Q: What does DFT (PBEsol) give for TaP (P-6m2)?
A: The unit-cell volume (Z = 1) is 30.99 Å³.

Q: What does MACE-MPA-0 (machine-learned potential) give for BaCaY₄O₈ (F4̄3m)?
A: The unit cell volume is 961.7 Å³ and the number of atoms in the cell is 56.

Q: What does r2SCAN meta-GGA give for GaAl3 (Pm-3m)?
A: The unit cell volume is 64.36 Å³, the number of formula units Z is 1 and the volume per atom is 16.09 Å³.

Q: What does r2SCAN meta-GGA give for cesium sodium bismuth chloride (Fm$\bar{3}$m)?
A: The unit cell volume (40 atoms) is 1289 Å³.

Task: estimate the vdW-DF2 result for Fe$_{3}$Ru$_{3}$TiHf$_{2}$Ge$_{3}$ (Imm2).
Answer: cell volume V (Z = 2) 360.5 Å³

Q: What does MACE-MPA-0 (machine-learned potential) give for Pb$_{2}$Hf$_{2}$Ca (P4/nmm)?
A: The unit-cell volume (Z = 2) is 284.5 Å³.

Q: What does r2SCAN meta-GGA give for NiCe (Cmcm)?
A: The cell volume V (8 atoms) is 159.8 Å³.

Task: estimate the PET-OMat-S (machine-learned potential) result for Ag2AlGaS2Te2 (C2).
Answer: volume of the unit cell 422.7 Å³ and number of formula units Z 2

Q: What does r2SCAN meta-GGA give for aluminium tantalate (I4$_{1}$md)?
A: The cell volume V is 247.4 Å³ and the number of formula units Z is 4.

Task: estimate the DFT (PBEsol) result for VTi$_{3}$O$_{8}$ (C2/m).
Answer: conventional cell volume 244.5 Å³ and number of formula units Z 2

Task: estimate the DFT-LDA result for HgIn2Se2Te2 (C2).
Answer: unit cell volume 429.7 Å³, number of atoms in the cell 14 and volume per atom 30.69 Å³

Task: estimate the r²SCAN+rVV10 result for BeTl$_{2}$Se$_{4}$ (I$\bar{4}$2m).
Answer: conventional cell volume (Z = 2) 367.8 Å³ and volume per atom 26.27 Å³

Q: What does r2SCAN meta-GGA give for Ni$_{2}$S (C2/c)?
A: The unit cell volume (12 atoms) is 150.7 Å³.

Task: estimate the HSE06 hybrid DFT result for Pa$_{2}$MgO$_{6}$ (P$\bar{3}$m1).
Answer: cell volume V 111.2 Å³ and number of atoms in the cell 9

Task: estimate the r2SCAN meta-GGA result for ordered Ge$_{0.25}$Si$_{0.75}$O$_{2}$ (Fmm2).
Answer: volume of the unit cell 879.4 Å³ and number of atoms in the cell 48

Q: What does DFT (PBEsol) give for Zn$_{4}$PdPt$_{5}$ (P4/mmm)?
A: The cell volume (Z = 1) is 141.4 Å³.

Task: estimate the SCAN+rVV10 result for GaBa$_{2}$O$_{4}$ (I4/mmm).
Answer: unit cell volume (14 atoms) 211.3 Å³

Task: estimate the r2SCAN meta-GGA result for CaBa$_{2}$Na$_{3}$P$_{2}$As (Amm2).
Answer: volume of the conventional unit cell (18 atoms) 486.1 Å³

Q: What does r2SCAN meta-GGA give for KNa2BN2 (I4/mmm)?
A: The unit-cell volume (Z = 2) is 181.7 Å³.

Task: estimate the HSE06 hybrid DFT result for PbS (F-43m).
Answer: unit cell volume 288.6 Å³ and number of formula units Z 4

Q: What does MACE-MPA-0 (machine-learned potential) give for LiIrSe2 (R-3m)?
A: The unit cell volume (hexagonal axes, Z = 3) is 223.7 Å³.

Q: What does optB86b-vdW give for CsOH (Cmc21)?
A: The unit cell volume is 216.8 Å³ and the number of formula units Z is 4.

Task: estimate the r2SCAN meta-GGA result for SnPbTe$_{2}$ (R$\bar{3}$m).
Answer: unit cell volume (hexagonal axes, Z = 3) 401.7 Å³ and volume per atom 33.47 Å³

Q: What does PET-MAD-S 1.6 (machine-learned potential) give for cinnabar (mercuric sulfide) (P3$_{1}$21)?
A: The unit-cell volume (Z = 3) is 150.0 Å³.